| Crystal | Symmetry | Theory | Result |
|---|---|---|---|
| SnP2S6 | R3 | PBE+D3(BJ) | unit-cell volume (hexagonal axes, Z = 3) 594.5 Å³; volume per atom 22.02 Å³ |
| orthorhombic BiF2Cl | Cmcm, orthorhombic | HSE | unit cell volume 282.6 Å³; number of atoms in the cell 16 |
| tetragonal intermetallic RuAl3 | P4_2/mnm, tetragonal | HSE | volume of the conventional unit cell 273.9 Å³; number of formula units Z 4 |
| half-Heusler PtHfGe | - | PET-OMat-S (machine-learned potential) | volume of the conventional unit cell (12 atoms) 235.3 Å³; volume per atom 19.61 Å³ |